Calculated properties

compound, symmetry, method, ΔE_f [eV per atom]
ordered Cu2MgSi0.5Ge0.5S4, Amm2, DFT-PBEsol, -0.69